Calculations on Y3SbTe2 (space group Immm, orthorhombic) with r²SCAN+rVV10 yield a formation energy of -1.54 eV per atom. With r²SCAN+rVV10 shifted to the HSE06 gap, we obtain for KSn2Br5 (space group I4/mcm) an onset of direct absorption at 1 per μm of 3.24 eV, a calculated onset above band gap of 0.27 eV, an onset of direct absorption at 10 per μm of 3.41 eV, a direct absorption at 589 nm of 0.00 per μm and an efficiency of an ideal solar cell 0.5 μm thick by direct absorption of 2.4 %.